Calculated properties

In experiments on Cu0.75Ni0.25 (alloy, Fm-3m), the band gap is 0 eV (metallic, no gap). r²SCAN predicts that Cu3Ni (space group P-6m2) has a calculated bandgap of 0.00 eV.

HSE gives CuMnP2O8 (space group P21/m) a calculated bandgap of 0.51 eV.

HSE gives Ca3Mo2O7 (space group Cc) a calculated bandgap of 1.66 eV.

HSE gives Sn3NiRh2La3(10-10) (space group P-62m) (12.9 Å film) a calculated bandgap of 0.00 eV.

SCAN gives BiNiPdSrSb (space group P4/nmm) a calculated bandgap of 0.00 eV.

r²SCAN gives MnLiAs (space group P4/nmm) (remark: not the ground state; doubtful: it relaxed to a cell whose proportions differ from the given one's by over 8%) a calculated bandgap of 0.00 eV.

HSEsol predicts that Y8Si5C (space group I-4) has a calculated bandgap of 0.00 eV.

evGW0@r²SCAN gives VInO4 (space group Cmcm) (+0.75% shear strain between [010] and [001]) a calculated bandgap of 5.97 eV.

DD-RSH-CAM gives K2TlAsCl6 (space group R3) (+1.6% biaxial strain in the (11-20) plane) (remark: doubtful: the cells may differ in a second way, such as a distortion that only some of them made, so their differences needn't come from the stated change) a calculated bandgap of 4.32 eV.

r²SCAN predicts that Ga4IrRu3 (space group Im-3m) has a calculated bandgap of 0.00 eV.

HSE predicts that BiAgMg (space group R3m) has a calculated bandgap of 0.00 eV.

HSE predicts that UMgRbBr6 (space group P-31c) has a calculated bandgap of 3.03 eV.

In the lab, CuNb3O8 (P21/c) shows a band gap of 1.3 eV (300 K). HSE gives CuNb3O8 (space group P21/c) (on the r2SCAN structure) a calculated bandgap of 1.76 eV.

evGW0 gives MgIn2S4 (space group Fd-3m) a calculated bandgap of 3.25 eV.

When Cu3AsS4 (Pmn21) is measured, the band gap is 1.3 eV (enargite). HSE gives Cu3AsS4 (space group Pmn21) a calculated bandgap of 0.84 eV.

In the lab, Ir3LaB2 (P6/mmm) shows a band gap of 0 eV (CaCu5 type (hP6), a metal, no gap). r²SCAN predicts that Ir3LaB2 (space group P6/mmm) has a calculated bandgap of 0.00 eV.

In the lab, S (Fddd) shows a band gap of 2.6 eV (300 K). HSE predicts that S (space group R-3) has a calculated bandgap of 2.92 eV.

r²SCAN+rVV10 gives Sn4MgSe5 (space group R-3m) a calculated bandgap of 0.00 eV.

HSE predicts that AlZn2AgS4 (space group I-42m) has a calculated bandgap of 3.09 eV.

r²SCAN+rVV10 predicts that UNa2O2Cl4 (space group C2/m) has a calculated bandgap of 2.56 eV.

HSE gives a random solid solution of V1.75Ta0.25O5 (space group C2/c) a calculated bandgap of 2.85 eV.

HSE predicts that OsTb6O12 (space group R-3) (remark: 4f levels left out) has a calculated bandgap of 1.38 eV.

When VN (NaCl type, Fm-3m) is measured, the band gap is 0 eV (a metal, no gap). MVS predicts that VN (space group I41md) (remark: doubtful: the gap is so narrow that the bands may be crossed or inverted) has a calculated bandgap of 0.10 eV.

r²SCAN+D3(BJ) gives Tl3AgP2Se2 (space group P-4m2) a calculated bandgap of 0.00 eV.

HSE gives Ca2PoI2 (space group P-3m1) a calculated bandgap of 3.03 eV.

GW (G0W0 from r²SCAN) gives Ba2SrMoO6 (space group C2/m) a calculated bandgap of 3.95 eV.

HSE predicts that InAg5F8 (space group C2/m) has a calculated bandgap of 2.33 eV.

TM gives In2Ge2ScGaTe6 (space group C2) a calculated bandgap of 0.00 eV.

GGA-PBEsol gives NiSiO3 (space group R3c) a calculated bandgap of 1.17 eV.

r²SCAN+rVV10 gives Sn5BiSe7 (space group Cmcm) a calculated bandgap of 0.00 eV.

GGA-PBEsol predicts that Ti3ReNi2 (space group P4/mmm) (+3% uniaxial strain along [100]) has a calculated bandgap of 0.00 eV.

vdW-DF-C09 predicts that RbTe (space group P-62m) has a calculated bandgap of 0.46 eV.